DFT results

GGA-PBEsol gives tetragonal AlIr₃V₂ (P4/mmm) a cell volume V (6 atoms) of 80.70 Å³.
r²SCAN predicts that monoclinic ScLaCCl₂ (P2₁/m) has a cell volume V (10 atoms) of 226.2 Å³.